DFT results

Calculations on a vacancy on the Si sublattice in orthorhombic antiperovskite Ca3SiO (Pnma) (in the growth environment that most promotes this defect) with r2SCAN with HSE06 band edges (remark: further charges may be stable) yield an E_f(q = +3, E_F = E_VBM) of 0.91 eV, an E_f(q = +2, E_F = E_VBM) of 0.53 eV, an E_f(q = +1, E_F = E_VBM) of 1.13 eV and an E_f(q = 0, E_F = E_VBM) of 1.75 eV. Calculations on Co at the Cu position in I-Cu2WS4 (in the growth environment that most promotes this defect) with r2SCAN+rVV10 with HSE06 band edges (remark: further charges may be stable) yield an E_f(q = +1, E_F = E_VBM) of 0.39 eV, an E_f(q = 0, E_F = E_VBM) of 0.81 eV, an E_f(q = -1, E_F = E_VBM) of 2.82 eV and an E_f(q = -2, E_F = E_VBM) of 5.84 eV. With r2SCAN with HSE06 band edges, we obtain for N at the O position in Bi2Mg4O9 (P-3c1) (Wyckoff position 6f (0.3, 0, 0.25), chemical potentials set by the host's decomposition products) an E_f(q = +3, E_F = E_VBM) of 1.41 eV, an E_f(q = +2, E_F = E_VBM) of 2.79 eV, an E_f(q = 0, E_F = E_VBM) of 6.16 eV and an E_f(q = -1, E_F = E_VBM) of 8.39 eV. Calculations on F at the O position in zircon-type CaCrO4 (in the growth environment that most promotes this defect) with r2SCAN with HSE06 band edges yield an E_f(q = +1, E_F = E_VBM) of -0.98 eV and an E_f(q = 0, E_F = E_VBM) of 1.34 eV. With r2SCAN with HSE06 band edges, we obtain for Al at the Ge position in Cu2HgGeSe2S2 (C2) (in the growth environment that most promotes this defect) an E_f(q = 0, E_F = E_VBM) of 1.03 eV and an E_f(q = -1, E_F = E_VBM) of 1.05 eV. With r2SCAN with HSE06 band edges, we obtain for antisite Ag on the Ga sublattice in chalcopyrite AgGaS2 (in the growth environment that most promotes this defect) an E_f(q = -2, E_F = E_VBM) of 3.47 eV. With r2SCAN+rVV10 with HSE06 band edges, we obtain for P at the Te position in sphalerite ZnTe (in the growth environment that most promotes this defect) an E_f(q = +1, E_F = E_VBM) of 1.76 eV, an E_f(q = 0, E_F = E_VBM) of 1.01 eV and an E_f(q = -1, E_F = E_VBM) of 1.08 eV. With r2SCAN with HSE06 band edges, we obtain for a H interstitial defect in zircon-type ScAsO4 (in the growth environment that most promotes this defect) (remark: further charges may be stable) an E_f(q = +1, E_F = E_VBM) of -2.18 eV, an E_f(q = 0, E_F = E_VBM) of 2.18 eV and an E_f(q = -1, E_F = E_VBM) of 6.50 eV. With r2SCAN+rVV10 with HSE06 band edges, we obtain for Ni at the Zn position in ZnIn2TeSe3 (P1) (in the growth environment that most promotes this defect) an E_f(q = +2, E_F = E_VBM) of 1.32 eV, an E_f(q = +1, E_F = E_VBM) of 0.59 eV, an E_f(q = 0, E_F = E_VBM) of 0.59 eV, an E_f(q = -1, E_F = E_VBM) of 1.90 eV and an E_f(q = -2, E_F = E_VBM) of 4.03 eV. With r2SCAN with HSE06 band edges, we obtain for antisite In on the Ga sublattice in InGa7As8 (F-43m) (4b position, fractional coordinates 0.5, 0.5, 0.5, optimal growth conditions for forming the defect) an E_f(q = 0, E_F = E_VBM) of 0.04 eV. Calculations on Sb at the Te position in Na14Mg2Te9 (P-3) (at (0.05, 0.69, 0.66), Wyckoff 6g, synthesis conditions most conducive to this defect) with r2SCAN+rVV10 with HSE06 band edges yield an E_f(q = +3, E_F = E_VBM) of 0.19 eV, an E_f(q = +2, E_F = E_VBM) of 0.53 eV, an E_f(q = +1, E_F = E_VBM) of 0.66 eV, an E_f(q = 0, E_F = E_VBM) of 1.26 eV and an E_f(q = -1, E_F = E_VBM) of 2.80 eV. With r2SCAN with HSE06 band edges, we obtain for a native Se interstitial in B1 MgSe (in the growth environment that most promotes this defect) an E_f(q = +2, E_F = E_VBM) of 1.32 eV, an E_f(q = +1, E_F = E_VBM) of 1.64 eV and an E_f(q = 0, E_F = E_VBM) of 2.56 eV. With r2SCAN+rVV10 with HSE06 band edges, we obtain for antisite P on the As sublattice in CdSnAsP (I212121) (in the growth environment that most promotes this defect) an E_f(q = 0, E_F = E_VBM) of 0.01 eV. Calculations on a vacancy on the Ge sublattice in Cu2CdGeTe2Se2 (Fmm2) (in the growth environment that most promotes this defect) with r2SCAN+rVV10 with HSE06 band edges yield an E_f(q = +2, E_F = E_VBM) of 2.23 eV, an E_f(q = -1, E_F = E_VBM) of 3.18 eV, an E_f(q = -2, E_F = E_VBM) of 3.27 eV and an E_f(q = -3, E_F = E_VBM) of 3.80 eV. Calculations on a native Ca interstitial in Ca4(CN2)N2 (Pnma) (in the growth environment that most promotes this defect) with r2SCAN with HSE06 band edges (remark: further charges may be stable) yield an E_f(q = +1, E_F = E_VBM) of 1.77 eV and an E_f(q = 0, E_F = E_VBM) of 3.26 eV. Calculations on a vacancy on the Te sublattice in tetragonal PbTeO3 (in the growth environment that most promotes this defect) with r2SCAN with HSE06 band edges (remark: further charges may be stable) yield an E_f(q = +1, E_F = E_VBM) of 2.85 eV, an E_f(q = 0, E_F = E_VBM) of 4.42 eV, an E_f(q = -1, E_F = E_VBM) of 6.31 eV, an E_f(q = -2, E_F = E_VBM) of 7.71 eV and an E_f(q = -4, E_F = E_VBM) of 11.87 eV.